Calculated properties

Formula, Space group, measured, Theory, Lowest zone-center optical phonon frequency (negative if imaginary) [cm⁻¹], Average linear thermal expansion coefficient at room temperature [ppm/K], Average Grüneisen parameter at room temperature, Constant-pressure heat capacity (Cp) at room temperature [J/(mol K)], Entropy S at T = 298.15 K [J/(mol K)]
ZrTe4, P4/mcc, -, r2SCAN, 57.38, 12.50, 0.832, 123.15, 214.60
Al2GaSb3, No. 20, -, PBEsol, 51.97, 4.633, 0.561, 139.02, 210.24
IrSbAs, No. 14, -, PBEsol, 86.84, 6.029, 1.393, 70.62, 94.17
SiO2 (silica), No. 20, "SiO2 (alpha quartz, P3121): standard entropy = 41.84 J/(mol K); SiO2 (amorphous): linear thermal expansion coefficient = 0.5 10⁻⁶/K (300 K); SiO2 (low quartz (α), P3121): heat capacity = 44.39 J/(mol K) (298 K); SiO2 (α-quartz, P3121): Grüneisen parameter = 0.69 (single crystal, 298 K)", PBEsol, 45.07, 22.51, 0.682, 46.14, 49.62